DFT results

Formula & Space group & System & Theory & Calculated energy band gap [eV] \\
\hline
pyrophyllite dehydroxylate (Al2Si4O11) & - & uniaxial strain ε = -1.5% along [010] & DFT-LDA & 4.2 \\
trigonal Cs1 F6 Hf1 Li1 & #163 & - & HSE06 hybrid DFT & 9.1 \\
LaYb4O(BO3)3 & Cm & - & HSE06 hybrid DFT & 1.6 \\
trigonal Hf3 Nb2 Se9 Te1 & #156 & fixed Hf3V2Se9Te cell & HSE06 hybrid DFT & 0.0 \\
Be2Zn2TeSe3 & Pm & - & r2SCAN+SOC & 1.9 \\
tetragonal Ag1 Mn1 Sc2 & #123 & - & DFT (PBEsol) & 0.0 \\
tolbachite (CuCl2) & - & - & HSE06 hybrid DFT & 2.9 \\
Ca2YPaO6 & R3 & - & HSE06 hybrid DFT & 5.4 \\
trigonal Mg1 Te6 Zn5 & #162 & - & OFR2 & 0.0 \\
NaSbCl2F4 & P42/m & - & HSE06 hybrid DFT & 5.1 \\
CeEu4S5 & I4/mmm & - & r2SCAN meta-GGA & 0.0 \\
ScAgPb & F-43m & - & DFT-LDA & 0.0 \\